Simulation summary

MnFePt3Ni3 (Pmmm) by PET-OMat-S (machine-learned potential) → unit cell volume 105.6 Å³, number of atoms in the cell 8
InGaAsSb (P4mm, tetragonal) by DFT-PBEsol → unit cell volume 100.9 Å³, number of atoms in the cell 4
CaSrHf2O6 (P4/mmm, tetragonal) by DFT-PBEsol → unit cell volume (10 atoms) 135.7 Å³
GaAlAs2 (C2/m) by vdW-DF-C09 → unit cell volume (16 atoms) 385.0 Å³
BaCeAgS3 (Cmcm, orthorhombic) by r²SCAN+rVV10 → unit cell volume 610.8 Å³, number of formula units Z 4, volume per atom 25.45 Å³
SiSeBr2 (C2/m) by rVV10 → unit cell volume 432.3 Å³, number of formula units Z 4
YbMgB24C4 (Imm2, orthorhombic) by DFT-r2SCAN → unit cell volume (60 atoms) 442.8 Å³, volume per atom 7.380 Å³
CaIr2As2 (I4/mmm, tetragonal) by DFT-r2SCAN → unit cell volume (10 atoms) 190.4 Å³
Lu7BiMo4O24 (P1) by r²SCAN+U → unit cell volume (Z = 1) 434.5 Å³
CuMnO2 (C2/m) by optB88-vdW → unit cell volume 92.80 Å³, number of atoms in the cell 8, volume per atom 11.60 Å³
Li2Ti9N12 (C2/m, monoclinic) by DFT-PBEsol → unit cell volume (46 atoms) 455.9 Å³
BaCaAu2P2 (C2/m, monoclinic) by DFT-HSE06 → unit cell volume 277.4 Å³, number of formula units Z 2